DFT results

r2SCAN predicts that LaGaTeO₆ (P-31c, No. 163) has a volumetric mass density of 5.96 g/cc, a formation energy with respect to competing phases of -32 meV per atom and a cohesive energy (E_coh) of 5.14 eV per atom. r2SCAN predicts that Ba₂BiCu₄O₈ (Cmmm, No. 65) has a G-modulus of 47.2 GPa, a Young's modulus of 125 GPa, a Poisson's ratio of 0.32, a volumetric mass density of 6.94 g/cc, a bulk modulus of elasticity of 112 GPa and an A_U of 1.7.